First-principles data

With r2SCAN meta-GGA, we obtain for Cs<sub>5</sub>CuO<sub>2</sub>Te (P4/mmm) a volume of the unit cell of 342.6 Å³ and a number of formula units Z of 1.
Calculations on Sr<sub>2</sub>ZrHfO<sub>6</sub> (P4/mbm) with MACE-MPA-0+D3(BJ) (machine-learned potential) yield a volume of the unit cell of 278.5 Å³ and a number of formula units Z of 2.
With r2SCAN meta-GGA, we obtain for Ga<sub>2</sub>AlSbAs<sub>2</sub> (I-4m2) a volume of the unit cell (Z = 2) of 296.8 Å³ and a volume per atom of 24.73 Å³.
With SevenNet-l3i5 (machine-learned potential), we obtain for Cu<sub>2</sub>MoO<sub>4</sub> (Fd-3m) a volume of the unit cell (Z = 8) of 656.1 Å³.
Calculations on Y3Sc3AsS5 (Cm) with PET-MAD-S 1.6 (machine-learned potential) yield a volume of the unit cell (24 atoms) of 479.2 Å³.
Calculations on TiNbSi<sub>4</sub> (F222) with DFT-LDA yield a volume of the unit cell of 332.7 Å³ and a number of atoms in the cell of 24.
With HSE06 hybrid DFT, we obtain for TiNbRh<sub>6</sub>Pb<sub>4</sub> (Cmmm) a volume of the unit cell of 415.2 Å³ and a number of atoms in the cell of 24.
Calculations on Lu<sub>3</sub>Fe<sub>13</sub>C<sub>2</sub> (P6/mmm) with DFT (PBE) yield a volume of the unit cell (Z = 1) of 230.8 Å³.
With r2SCAN meta-GGA, we obtain for Fe9B (P63/mmc) a volume of the unit cell (Z = 2) of 220.0 Å³.
Calculations on Rb<sub>2</sub>LaBiS<sub>4</sub> (P2/m) with r2SCAN meta-GGA yield a volume of the unit cell of 238.8 Å³ and a number of atoms in the cell of 8.
With DFT (PBE), we obtain for brunogeierite (Fe<sub>2</sub>GeO<sub>4</sub>) a volume of the unit cell (Z = 8) of 604.2 Å³.
With PET-OMat-S (machine-learned potential), we obtain for PtCu<sub>2</sub>Ga<sub>2</sub> (R3m) a volume of the unit cell (hexagonal axes, Z = 3) of 216.4 Å³.
With HSE06 hybrid DFT, we obtain for V4CrRh (P2/m) a volume of the unit cell (Z = 1) of 76.15 Å³ and a volume per atom of 12.69 Å³.
Calculations on PuBe4H12 (Im-3) with r2SCAN meta-GGA yield a volume of the unit cell of 252.6 Å³ and a number of formula units Z of 2.
With EAM (force field), we obtain for L10 FeNi (P4/mmm) a volume of the unit cell of 20.64 Å³ and a number of formula units Z of 1.
Calculations on GaNbO<sub>4</sub> (C2/m) with MACE-MPA-0+D3(BJ) (machine-learned potential) yield a volume of the unit cell of 307.6 Å³, a number of atoms in the cell of 24 and a volume per atom of 12.82 Å³.
Calculations on ordered Ga<sub>0.5</sub>Al<sub>0.5</sub>P (Pmc2<sub>1</sub>) with DFT-LDA yield a volume of the unit cell (8 atoms) of 160.7 Å³.
With DFT (PBEsol), we obtain for KAgC2 (P42/mmc) a volume of the unit cell (Z = 2) of 195.7 Å³.
Calculations on KTaF6 (R-3) with PET-MAD-S 1.6+D3(BJ) (machine-learned potential) yield a volume of the unit cell (hexagonal axes, 24 atoms) of 555.6 Å³ and a volume per atom of 23.15 Å³.
With SevenNet-0 (machine-learned potential), we obtain for CuZnPb<sub>2</sub>O<sub>6</sub> (R3) a volume of the unit cell (hexagonal axes) of 378.1 Å³ and a number of atoms in the cell of 30.
With PET-MAD-S 1.6 (machine-learned potential), we obtain for Cd4SSe2Te (I-42m) a volume of the unit cell of 470.4 Å³, a number of formula units Z of 2 and a volume per atom of 29.40 Å³.
With DFT (PBEsol), we obtain for WCu (R-3m) a volume of the unit cell (hexagonal axes) of 83.55 Å³, a number of atoms in the cell of 6 and a volume per atom of 13.93 Å³.
With DFT (PBEsol), we obtain for CoPt<sub>2</sub>Fe (I-4m2) a volume of the unit cell of 105.4 Å³ and a number of atoms in the cell of 8.
Calculations on PtTiCu<sub>2</sub> (Cmmm) with OFR2 yield a volume of the unit cell of 108.0 Å³ and a number of formula units Z of 2.